BaMnFe₃O₇ [P2₁/c, #14] was studied in r2SCAN+U, where its unit-cell volume (48 atoms) equals 640.8 Å³.
Within r2SCAN+rVV10, Cs₃Mo₂Cl₉ [R3m, #160] is found to have a unit cell volume (hexagonal axes) of 1192 Å³, a number of formula units Z of 3 and a volume per atom of 28.37 Å³.
Within PET-OMat-S (machine-learned potential), TaNb₂Mo₃ [Cmmm, #65] is found to have a cell volume (12 atoms) of 203.0 Å³ and a volume per atom of 16.92 Å³.
Zr10Fe10Si10H9 [P-4] was studied in DFT-r2SCAN, where its volume of the unit cell equals 482.0 Å³ and its number of formula units Z equals 1.
Within r2SCAN+rVV10, Rb₂LiVS₄ [Fddd, #70] is found to have a unit-cell volume (64 atoms) of 1736 Å³ and a volume per atom of 27.12 Å³.
HfNF [R-3m] was studied in DFT-r2SCAN, where its conventional cell volume (hexagonal axes, Z = 6) equals 206.1 Å³.
TaW [Pm-3m] was studied in DFT (LDA), where its volume of the conventional unit cell equals 32.28 Å³, its number of formula units Z equals 1 and its volume per atom equals 16.14 Å³.
BiAlO2S [P4mm] was studied in DFT-r2SCAN, where its volume of the unit cell equals 76.64 Å³ and its number of atoms in the cell equals 5.
Within DFT-PBEsol, LuCoGa₅ [P4/mmm, #123] is found to have a conventional cell volume (Z = 1) of 112.9 Å³.
Within optB86b-vdW, CrRh₂Sn [I4/mmm, #139] is found to have a cell volume of 120.0 Å³ and a number of formula units Z of 2.
Ho₂CuSb₄ [P4̄m2, #115] was studied in r2SCAN+rVV10, where its unit cell volume equals 171.7 Å³ and its number of atoms in the cell equals 7.
TiPtIn [P6̄2m, #189] was studied in MACE-MPA-0 (machine-learned potential), where its unit cell volume equals 161.6 Å³, its number of formula units Z equals 3 and its volume per atom equals 17.95 Å³.
Within DFT (LDA), Ga3AlBN5 [R3m] is found to have a unit cell volume (hexagonal axes) of 298.7 Å³, a number of formula units Z of 3 and a volume per atom of 9.958 Å³.
bismuth manganite [Pc, #7] was studied in r2SCAN+U, where its unit-cell volume equals 495.2 Å³ and its number of formula units Z equals 8.
Within DFT-r2SCAN, Fe8Al3 [R-3m] is found to have a unit-cell volume (hexagonal axes, 66 atoms) of 803.9 Å³.
Within DFT-PBE, PtNiSi2 [Pmn21] is found to have a volume of the conventional unit cell (8 atoms) of 111.3 Å³ and a volume per atom of 13.91 Å³.
Within r2SCAN+rVV10, Cu₁₆Hg₇RuSi₈Te₂₄S₈ [Cm, #8] is found to have a unit cell volume (128 atoms) of 3190 Å³.
Within r2SCAN+U, NiCoF6 [R-3] is found to have a unit cell volume (hexagonal axes, Z = 3) of 262.6 Å³.
Within optPBE-vdW, Hf₂Zr₂TaNb₃Sn₄ [C2, #5] is found to have a unit cell volume of 512.6 Å³, a number of formula units Z of 2 and a volume per atom of 21.36 Å³.
NiHfO₃ [R3̄, #148] was studied in PET-OMat-S (machine-learned potential), where its unit cell volume (hexagonal axes) equals 345.1 Å³, its number of atoms in the cell equals 30 and its volume per atom equals 11.50 Å³.
Au₂Sn₂BO₅(BO₃) [P2₁, #4] was studied in r2SCAN+rVV10, where its unit cell volume (28 atoms) equals 339.6 Å³ and its volume per atom equals 12.13 Å³.
Y₆InSnC₂ [Fm3̄m, #225] was studied in GAM, where its conventional cell volume (Z = 4) equals 956.5 Å³.
ordered CoSi₀.₂₅Ge₀.₇₅ [Pm, #6] was studied in PET-OMat-S (machine-learned potential), where its unit cell volume (8 atoms) equals 103.2 Å³ and its volume per atom equals 12.90 Å³.
Within DFT-r2SCAN, Cu2ZnSiSeS3 [Pc] is found to have a volume of the unit cell of 298.7 Å³ and a number of atoms in the cell of 16.
Mg₁₆ZrSn₁₅P₃₂ [I4̄, #82] was studied in r2SCANh, where its volume of the conventional unit cell (Z = 2) equals 3188 Å³.
Within DFT-PBEsol, ordered In₀.₂Al₀.₈N [I4̄m2, #119] is found to have a conventional cell volume of 227.3 Å³ and a number of atoms in the cell of 20.
Within PET-MAD-S 1.6 (machine-learned potential), Cd6Se3TeS2 [P31m] is found to have a conventional cell volume (Z = 1) of 342.9 Å³.
Within DFT-HSE06, CaAsN [P2₁/m, #11] is found to have a unit cell volume of 109.9 Å³ and a number of atoms in the cell of 6.
RuIrInSn₃ [R3m, #160] was studied in DFT-r2SCAN, where its unit cell volume (hexagonal axes, Z = 3) equals 383.2 Å³.
Within DFT-PBEsol, PdSn₄ [Ccce, #68] is found to have a unit cell volume (20 atoms) of 471.2 Å³ and a volume per atom of 23.56 Å³.
Within r2SCAN+U, vanadium(III) oxyfluoride [Pnma, #62] is found to have a unit cell volume of 118.9 Å³ and a number of atoms in the cell of 12.
Within DFT-PBE, CuTe2Br [P21/c] is found to have a unit cell volume (16 atoms) of 511.1 Å³.